compound; space group; system; functional; remark; result
Cs2KRbCa4Sb4; I4mm; -; optB88-vdW; -; "isotropic shear modulus μ (Hill approximation) 8.82 GPa; polycrystalline Young's modulus (Hill) 22.97 GPa; frequency of the highest optical mode at Γ in the computed cell 221.8 1/cm; mixing energy relative to CsRbCa2Sb2 and CsKCa2Sb2 in the P4mm structure 0.183 meV/atom; Voigt-Reuss-Hill Poisson ratio ν_VRH 0.302; aggregate compressional wave velocity VP 3.007 km/s"
tetragonal Y2MgRuC; P4/mmm, No. 123; -; r2SCAN meta-GGA; -; "mean net atomic charge of Y from Bader analysis 1.52 e; mean net atomic charge of Mg from Bader analysis -0.04 e; mean net atomic charge of Ru from Bader analysis -1.41 e; mean net atomic charge of C from Bader analysis -1.59 e"
Ir2Si (010) on NaMgF3 (001); -; -; r2SCAN+rVV10; this method failed a lab check: work of separation; ideal work of separation (W_sep) 0.65 J m-2
WSi2 (001) on NbAs (001); -; -; r2SCAN+rVV10; -; shortest interfacial contact distance 2.39 Å
tetragonal ordered Ta0.5Nb2.5W2; P4/mmm, No. 123; -; r2SCAN meta-GGA; -; "bare conduction-electron plasma energy Ep 7.25 eV; smallest principal Drude plasma energy ħω_p 6.31 eV; position of the lowest plasmon resonance 14.39 eV; quasi-static Q_LSPR (−ε1/ε2) at 633 nm 0.13; absorptance averaged over the solar spectrum in the opaque limit 33 %; T_lum (film thickness 10 nm) 21 %"
SrNiZn2; R-3m; -; r2SCAN meta-GGA; -; "nickel 3d occupation number per atom 9.1; band center ε_3d − EF of occupied Ni states -1.53 eV; zinc 3d occupation number per atom 10; band center ε_3d − EF of occupied Zn states -7.43 eV"
LaNiO3; R-3c; -; r2SCAN+U; -; "main component Vzz of the EFG tensor at La 5.42 ×10²¹ V/m²; EFG asymmetry parameter η at the La site 0.00; modulus of the lanthanum nuclear quadrupole coupling e²Qq/h 27.0 MHz; max. NQR freq. (La) 5.79 MHz; main component Vzz of the EFG tensor at Ni -0.34 ×10²¹ V/m²; EFG asymmetry parameter η at the Ni site 0.00"
monoclinic NaNd2OsO6 (010); P21/c, No. 14; O termination above O and Nd; r2SCAN meta-GGA; 4f moments left out; μ_loc (topmost Os atoms) 1.15 μ_B
rhombohedral Sc3Au2Zn7; R-3m, No. 166; -; r2SCAN meta-GGA; -; ρ × λ (worst axis) 14.7 ×10⁻¹⁶ Ω m²
triclinic Ag24Mg7TiF48; P-1, No. 2; -; r2SCAN meta-GGA; -; "crystal density 5.81 g/cc; decomposition energy (negative if stable) 31 meV/atom; E_coh 3.64 eV/atom; DOS at EF 0.33 per eV per atom"
orthorhombic BaTa2Se4; Pmm2, No. 25; -; HSE06 hybrid DFT; -; "B (HSE06) 70 GPa; shear modulus calculated with the HSE06 hybrid functional 35 GPa; Young's modulus E from the HSE06 hybrid functional 90 GPa"
K3Mg2F7; I4/mmm; -; r2SCAN shifted to the HSE06 gap; -; "absorption threshold for vertical transitions at α = 1 μm⁻¹ 9.22 eV; calculated absorption onset relative to the band gap 0.21 eV; absorption threshold for vertical transitions at α = 10 μm⁻¹ 9.75 eV; α_direct at λ = 589 nm 0.00 per μm; ideal solar cell efficiency η (thickness L = 0.5 μm, direct absorption) 0.0 %"
Ca2La2Y3; Cmmm; -; r2SCAN meta-GGA; -; volume per atom 37 Å3/atom
PtTiS4; P-3m1; -; r2SCAN+rVV10; -; net spin moment 0.0 μB/atom
orthorhombic CsBiCdTe3; Cmcm, No. 63; atoms: as cut; G0W0 from r2SCAN; -; calculated G0W0 band gap 1.52 eV
monoclinic MnH2Cl4; C2/m, No. 12; -; r2SCAN+U+rVV10 shifted to the HSE06 gap; -; "long-wavelength limit of the optical refractive index n∞ 1.73; high-frequency relative permittivity 3.01; real part of the complex refractive index at 589 nm 1.76; static electronic birefringence 0.195; double refraction for 589 nm light 0.209; Abbe number (νd) 42"
tetragonal Ga7N2P5; I-4m2, No. 119; -; DFT (PBEsol); -; calculated bandgap energy 0.4 eV
V4OF11; P1; -; r2SCAN+U; -; "mean net atomic charge of V from Bader analysis 2.20 e; mean net atomic charge of O from Bader analysis -0.91 e; mean net atomic charge of F from Bader analysis -0.72 e"
tetragonal CsK4CuO2S; P4/mmm, No. 123; -; DFT (PBEsol); -; softest optical mode frequency at q = 0 (negative if unstable) 45.15 1/cm
orthorhombic La2ScNiRh2Sn3; Amm2, No. 38; -; r2SCAN meta-GGA; -; "C_abs/V of a small sphere in water (400–700 nm) 13 μm²/μm³; C_abs/V of a small sphere in water (700–1350 nm) 4.1 μm²/μm³"
tetragonal Sr2CaAg3; P4/mmm, No. 123; -; OFR2; doubtful: it includes the strain energy of another functional's geometry; enthalpy of formation -0.2 eV/atom
orthorhombic KAg2Cl3; Cmcm, No. 63; -; r2SCAN+rVV10; -; electron effective mass 0.41 m_0
CaSn(BO3)2; R-3; F on O's site, in the growth that favours it most; r2SCAN with HSE06 band edges; -; "E_form at the VBM (q = +1) -2.00 eV; E_form at the VBM (q = 0) 2.52 eV; E_form at the VBM (q = -1) 6.74 eV"
BaSr2Mn2Si4O14; C2; -; r2SCAN+U; -; "energy above the hull (EAH) 0.0 meV/atom; crystal density 4.28 g/cc"